Simulation summary

Crystal  Symmetry  Functional  E_f [eV/atom]
Al3As2Bi2Ga  #156  HSE06  -0.21